r²SCAN run on NaSrHfSbO6 (F-43m) finished: energy above the hull (EAH) = 9 meV atom⁻¹, atomization energy per atom = 5.59 eV atom⁻¹, density = 6.49 g cm⁻³, formation energy with SOC = -2.706 eV atom⁻¹
r²SCAN+U run on O'3-sodium nickelate, at 600 K finished: median speed of heat-carrying phonons along the highest-κ direction = 3.2 km/s, median lifetime of the phonons responsible for heat conduction along the easiest heat-flow direction = 1.5 ps
r²SCAN run on Ta2Co5AlB2 (P4/mbm) finished: formation energy per atom = -0.5 eV atom⁻¹
r²SCAN run on Sc4Ir5Ga (P4/mmm) finished: interband ε2 at 0.5 eV = 89, interband ε2 at 0.75 eV = 69, interband ε2 at 1 eV = 71, interband ε2 at 1.25 eV = 38, interband ε2 at 1.5 eV = 22, interband ε2 at 2 eV = 16
r²SCAN run on palladium selenate (PdSeO4) (C2/c), at 300 K finished: median speed of heat-carrying phonons along the highest-κ direction = 2.3 km/s, median lifetime of the phonons responsible for heat conduction along the easiest heat-flow direction = 13 ps
r²SCAN+rVV10 run on Zn4HfN4 (C2/c) finished: calculated direct band gap = 1.38 eV
r²SCAN+rVV10 and r²SCAN run on AgBi5Se8 (F-43m) (remark: signs depend on the cell's orientation) finished: piezoelectric matrix element e14 (stress-charge form) = -0.01 C/m²
r²SCAN+rVV10 run on C5H7NO5S (P21/c) finished: b-axis electron effective mass = 2.5 mₑ, electron effective mass at 4° from the a axis = 37 mₑ
r²SCAN with HSE06 band edges run on ordered In0.5Ga1.5O3 (Cm), Cl dopant on an O site, site 2a at 0.31 0 0.41, in the growth that favours it most (remark: further charges may be stable; The perfect crystal gains by a distortion that a defect or a carrier set off in another calculation, so it is probably unstable at 0 K, and these numbers are for the undistorted form) finished: formation energy E_f of the defect with charge +1 for a Fermi level at the top of the valence band = -1.33 eV, formation energy E_f of the defect with charge 0 for a Fermi level at the top of the valence band = 2.00 eV
r²SCAN run on LiLaO2 (P21/c), at 300 K finished: intragranular κ_lat along the a axis (grain size 100 nm) = 2.1 W/m-K, b-axis lattice thermal conductivity of a single 100 nm grain = 2.0 W/m-K, c-axis lattice thermal conductivity of a single 100 nm grain = 2.2 W/m-K
r²SCAN run on MgMoPd6 (P4/mmm) finished: modulus of rigidity = 83.7 GPa, Young's modulus = 217 GPa, lateral contraction ratio ν = 0.29, density = 10.5 g cm⁻³, bulk modulus −V(∂P/∂V) = 176 GPa, A^U = 0.39
r²SCAN run on SnB12H12 (C2/c) finished: average partial charge on tin by Bader partitioning = 1.37 e, average partial charge on boron by Bader partitioning = 0.50 e, average partial charge on hydrogen by Bader partitioning = -0.62 e
r²SCAN run on double perovskite Sr2NdTaO6 (remark: 4f levels left out) finished: energy above the hull (EAH) = 0.0 meV atom⁻¹, density = 6.70 g cm⁻³, formation energy with SOC = -3.357 eV atom⁻¹
HSE run on rutile TiO2 (P42/mnm), vacancy of Ti next to interstitial H (remark: sensitive to the host's soft mode) finished: net spin magnetic moment ms at defect charge -3 = 0 Bohr magnetons
r²SCAN+rVV10 run on Rb3Sc2InS6 (C2/m) finished: calculated band gap Eg = 2.1 eV
r²SCAN run on Sr2Pd3PtIn4 (P-4m2) finished: ħω_p (intraband, unscreened) = 4.69 eV, unscreened plasma energy (minimum over polarisation directions) = 3.33 eV, first (lowest) plasmon energy = 10.44 eV, plasmonic quality factor −ε1/ε2 at 633 nm = 1.1, solar absorptance of an opaque sample = 30 %, T_vis of a 10 nm film = 41 %